{"compound": "PtGe₂(101) grown on KCl(100)", "method": "r²SCAN+rVV10", "remark": "this method failed a lab check: work of separation", "ideal work of separation [J m-2]": 0.408}
{"compound": "Pm-3m LaZn(110) on P63/mmc C(0001)", "method": "r²SCAN+rVV10", "ideal work of separation [J m-2]": 0.86, "shortest nearest-neighbor distance across the interface [Å]": 2.70, "work function difference (LaZn minus C) [eV]": -1.12}
{"compound": "CaO(100) grown on AlGaAs₂(100) [zincblende (110)]", "method": "r²SCAN+rVV10", "ideal work of separation [J m-2]": 0.773, "shortest nearest-neighbor distance across the interface [Å]": 1.83, "interfacial dipole [eV]": -3.05}
{"compound": "V₈N(100) grown on Cu(100), lattice match 4", "method": "r²SCAN+rVV10", "ideal work of separation [J m-2]": 4.49, "shortest nearest-neighbor distance across the interface [Å]": 2.41, "work function difference (V₈N minus Cu) [eV]": 0.291}
{"compound": "R-3m RbErO2(10-14) on Ia-3 Lu2O3(110)", "method": "r²SCAN+rVV10", "ideal work of separation [J m-2]": 1.43, "shortest nearest-neighbor distance across the interface [Å]": 2.18, "interfacial dipole [eV]": -1.14}
{"compound": "SrGa₄(103) grown on BaAl₂Te₄(100)", "method": "r²SCAN+rVV10", "remark": "this method failed a lab check: work of separation", "ideal work of separation [J m-2]": 0.483}
{"compound": "P6/mmm NbB2(10-11) on Cmcm ZrSi2(001)", "method": "r²SCAN+rVV10", "ideal work of separation [J m-2]": 2.54, "shortest nearest-neighbor distance across the interface [Å]": 2.01, "work function difference (NbB₂ minus ZrSi₂) [eV]": 0.00}
{"compound": "Ag(111) on PbF2(111) (fluorite structure)", "method": "r²SCAN+rVV10", "remark": "this method failed a lab check: a work of adhesion's change between two substrates", "ideal work of separation [J m-2]": 0.56, "W_adh (upper limit 2 × metal surface energy) [J m-2]": 0.56, "equilibrium wetting angle θeq [°]": 123}
{"compound": "SnO₂(110) grown on SrTiO₃(110)", "method": "r²SCAN+rVV10", "ideal work of separation [J m-2]": 1.05, "shortest nearest-neighbor distance across the interface [Å]": 2.03, "interfacial dipole [eV]": 1.02}
{"compound": "ScAl₃C₃(0001) grown on MgF₂(110)", "method": "r²SCAN+rVV10", "ideal work of separation [J m-2]": 1.52, "shortest nearest-neighbor distance across the interface [Å]": 2.22, "interfacial dipole [eV]": -2.53}
{"compound": "Bi₂Te₃(0001) grown on SrWO₄(001)", "method": "r²SCAN+rVV10", "ideal work of separation [J m-2]": 0.27, "shortest nearest-neighbor distance across the interface [Å]": 3.17, "interfacial dipole [eV]": -0.18}
{"compound": "Zr(0001)–Li₂O(110) interface", "method": "r²SCAN+rVV10", "remark": "this method failed a lab check: a work of adhesion's change between two substrates", "ideal work of separation [J m-2]": 1.78, "W_adh (upper limit 2 × metal surface energy) [J m-2]": 1.78, "equilibrium wetting angle θeq [°]": 95.2}